Calculated properties

titanium selenide (TiSe₃) in P2₁/m, 600 K by r2SCAN+rVV10 → lattice thermal conductivity 1.7 W/(m K), isotopically pure lattice thermal conductivity 1.7 W/(m K), lattice thermal conductivity in 100 nm grains 1.4 W/(m K), lattice thermal diffusivity 0.90 mm²/s, isochoric heat capacity 1.87 MJ/(m³ K), heat capacity weighted anharmonic linewidth percent of frequency 7.6
Pd-Ag-Au compound Pd₃Ag₂Au₆ in C2/m by r2SCAN → absorption of a small sphere in water (400 to 700 nm) 22 μm²/μm³, absorption of a small sphere in water (700 to 1350 nm) 5.3 μm²/μm³
bismuth scandium oxide (BiScO₄) in P2/c by r2SCAN → shear modulus 69 GPa, Young's modulus 179 GPa
beta-MgMoO₄ in C2/m, chlorine incorporated on the oxygen sublattice, 8j, frac. coords. 0.14 0.36 0.61 by HSE06 → transition level above valence band (+1/0) 3.25 eV, transition level below conduction band (+1/0) 1.95 eV, transition level above valence band (0/-1) 4.84 eV, transition level below conduction band (0/-1) 0.36 eV